Calculated properties

With PBEsol+DMFT, we obtain for Ti$_{2}$VMoSe$_{8}$ [Cm, No. 8] a γ$_{el}$ of 49.18 mJ/(mol K²). With DFT-r2SCAN, we obtain for MgPd$_{3}$ [I4/mmm, No. 139] a ΔE$_{hull}$ of 9 meV atom⁻¹, an atomisation energy per atom of 3.96 eV per atom, an electronic DOS g(E$_{F}$) of 0.49 per eV per atom, a bare linear specific-heat coefficient γ$_{b}$ of 4.60 mJ/(mol K²) and a density ρ of 9.36 g cm⁻³. Calculations on Sr$_{5}$Au$_{2}$N$_{2}$ [C2/m, No. 12] with r2SCAN+rVV10 yield a ΔE$_{hull}$ of 81 meV atom⁻¹, an atomisation energy per atom of 3.67 eV per atom, an electronic DOS g(E$_{F}$) of 0.30 per eV per atom, a bare linear specific-heat coefficient γ$_{b}$ of 6.48 mJ/(mol K²), a density ρ of 5.47 g cm⁻³ and a formation energy with SOC of -0.664 eV per atom. Calculations on Ce3Ru4Ge13 [P42mc] with DFT-r2SCAN yield a ΔE$_{hull}$ of 68 meV atom⁻¹, an atomisation energy per atom of 4.82 eV per atom, an electronic DOS g(E$_{F}$) of 0.49 per eV per atom, a bare linear specific-heat coefficient γ$_{b}$ of 23.0 mJ/(mol K²) and a density ρ of 7.94 g cm⁻³. With PET-OMAD-S (machine-learned potential), we obtain for MgTe [Fm$\bar{3}$m, No. 225] a linear CTE α$_{avg}$ (300 K) of 14.18 ppm/°C, a macroscopic Grüneisen parameter at 300 K of 1.399, a C$_{p}$ at 300 K of 48.94 J/(mol K) and an entropy (298.15 K) of 80.68 J/(mol K). Experimentally, MgTe (phase not stated) has a standard entropy of 74.5 J/(mol K) (298 K). With r2SCAN+rVV10, we obtain for Rb$_{2}$SeCl$_{6}$ [Fm$\bar{3}$m, No. 225] an entropy of lattice vibrations at 50 K of 63.9 J/(mol K), an entropy of lattice vibrations at 100 K of 155.7 J/(mol K), an entropy of lattice vibrations at 200 K of 283.5 J/(mol K), an entropy of lattice vibrations at 298 K of 367.2 J/(mol K), an entropy of lattice vibrations at 600 K of 520.2 J/(mol K) and an entropy of lattice vibrations at 1000 K of 634.5 J/(mol K). With PBEsol+DMFT, we obtain for Co$_{2}$AuSn$_{4}$ [R$\bar{3}$m, No. 166] (at p = 2.5 GPa) a γ$_{el}$ of 10.066 mJ/(mol K²). With r2SCAN+U, we obtain for YFeTeO$_{6}$ [P$\bar{3}$1c, No. 163] an entropy of lattice vibrations at 50 K of 8.1 J/(mol K), an entropy of lattice vibrations at 100 K of 35.1 J/(mol K), an entropy of lattice vibrations at 200 K of 100.8 J/(mol K), an entropy of lattice vibrations at 298 K of 159.3 J/(mol K), an entropy of lattice vibrations at 600 K of 292.5 J/(mol K) and an entropy of lattice vibrations at 1000 K of 401.4 J/(mol K). With DFT-r2SCAN, we obtain for K$_{2}$SrP$_{4}$O$_{12}$ [I$\bar{4}$, No. 82] an entropy of lattice vibrations at 50 K of 34 J/(mol K), an entropy of lattice vibrations at 100 K of 110 J/(mol K), an entropy of lattice vibrations at 200 K of 251 J/(mol K), an entropy of lattice vibrations at 298 K of 365 J/(mol K), an entropy of lattice vibrations at 600 K of 619 J/(mol K) and an entropy of lattice vibrations at 1000 K of 840 J/(mol K). Calculations on NbRuCoAl [F-43m] with PBEsol+DMFT yield a γ$_{el}$ of 20.740 mJ/(mol K²). Calculations on VAl [Cmmm, No. 65] with DFT-PBEsol yield a frequency of the lowest Γ-point optical mode (negative values denote imaginary frequencies) of 215.0 cm-1, a linear CTE α$_{avg}$ (300 K) of 8.915 ppm/°C, a macroscopic Grüneisen parameter at 300 K of 1.542, a C$_{p}$ at 300 K of 45.00 J/(mol K) and an entropy (298.15 K) of 45.52 J/(mol K). With PBEsol+DMFT, we obtain for Ti$_{5}$Co$_{6}$Cu [Immm, No. 71] a γ$_{el}$ of 35.52 mJ/(mol K²). With PBEsol+DMFT, we obtain for Ti$_{10}$CdIn [C2/m, No. 12] a γ$_{el}$ of 53.46 mJ/(mol K²). With DFT-r2SCAN, we obtain for Y$_{2}$Ni$_{8}$P [Amm2, No. 38] a ΔE$_{hull}$ of 16 meV atom⁻¹, an atomisation energy per atom of 4.95 eV per atom, an electronic DOS g(E$_{F}$) of 0.68 per eV per atom, a bare linear specific-heat coefficient γ$_{b}$ of 17.6 mJ/(mol K²) and a density ρ of 7.56 g cm⁻³. Calculations on LuV$_{2}$Al$_{20}$ [Fd$\bar{3}$m, No. 227] with DFT-r2SCAN yield a ΔE$_{hull}$ of 0.0 meV atom⁻¹, an atomisation energy per atom of 3.91 eV per atom, an electronic DOS g(E$_{F}$) of 0.34 per eV per atom, a bare linear specific-heat coefficient γ$_{b}$ of 18.4 mJ/(mol K²) and a density ρ of 3.66 g cm⁻³. Calculations on HfFe4As2 [P42/mnm] with PBEsol+DMFT at 600 K with a fixed double counting yield a magnetic-ion contribution to the states at the poorer edge of the DMFT gap (0 if there is no gap or a wide band sets it) of 0.00 % and an electronic heat capacity coefficient by DMFT of 111.3 mJ/(mol K²). Calculations on Ti$_{5}$CSb$_{3}$ [P6$_{3}$/mcm, No. 193] with DFT-r2SCAN yield a ΔE$_{hull}$ of 22 meV atom⁻¹, an atomisation energy per atom of 4.96 eV per atom, an electronic DOS g(E$_{F}$) of 0.84 per eV per atom, a bare linear specific-heat coefficient γ$_{b}$ of 17.82 mJ/(mol K²), a density ρ of 6.76 g cm⁻³ and a formation energy with SOC of -0.661 eV per atom. With PBEsol+DMFT, we obtain for Mo$_{3}$ZrSe$_{8}$ [P$\bar{3}$m1, No. 164] (constrained to the Hf$_{3}$ZrSe$_{8}$ lattice) a γ$_{el}$ of 28.61 mJ/(mol K²). Calculations on Sr$_{6}$P$_{2}$NS [P2$_{1}$/c, No. 14] with r2SCAN+rVV10 yield a ΔE$_{hull}$ of 82 meV atom⁻¹, an atomisation energy per atom of 3.95 eV per atom, an electronic DOS g(E$_{F}$) of 0.22 per eV per atom, a bare linear specific-heat coefficient γ$_{b}$ of 5.2 mJ/(mol K²) and a density ρ of 3.72 g cm⁻³. With DFT-r2SCAN, we obtain for Ag2BeSiS4 [I-4] an entropy of lattice vibrations at 50 K of 36.8 J/(mol K), an entropy of lattice vibrations at 100 K of 86.4 J/(mol K), an entropy of lattice vibrations at 200 K of 168.8 J/(mol K), an entropy of lattice vibrations at 298 K of 232.8 J/(mol K), an entropy of lattice vibrations at 600 K of 360.0 J/(mol K) and an entropy of lattice vibrations at 1000 K of 459.2 J/(mol K). Calculations on SrCaSi$_{2}$ [Amm2, No. 38] with DFT-r2SCAN yield a ΔE$_{hull}$ of 13 meV atom⁻¹, an atomisation energy per atom of 3.87 eV per atom, an electronic DOS g(E$_{F}$) of 0.31 per eV per atom, a bare linear specific-heat coefficient γ$_{b}$ of 2.96 mJ/(mol K²) and a density ρ of 2.96 g cm⁻³. Calculations on CrAuAl$_{2}$ [P4/mmm, No. 123] with DFT-r2SCAN yield a ΔE$_{hull}$ of 76 meV atom⁻¹, an atomisation energy per atom of 3.81 eV per atom, an electronic DOS g(E$_{F}$) of 0.33 per eV per atom, a bare linear specific-heat coefficient γ$_{b}$ of 3.08 mJ/(mol K²), a density ρ of 8.36 g cm⁻³ and a formation energy with SOC of -0.309 eV per atom. With DFT-r2SCAN, we obtain for BaIn$_{4}$F$_{12}$ [Im$\bar{3}$m, No. 229] a ΔE$_{hull}$ of 141 meV atom⁻¹, an atomisation energy per atom of 4.13 eV per atom, an electronic DOS g(E$_{F}$) of 0.11 per eV per atom, a bare linear specific-heat coefficient γ$_{b}$ of 4.2 mJ/(mol K²) and a density ρ of 4.25 g cm⁻³. With PBEsol+DMFT, we obtain for Y$_{2}$IrNiB$_{2}$N$_{2}$ [P$\bar{4}$m2, No. 115] a γ$_{el}$ of 6.480 mJ/(mol K²).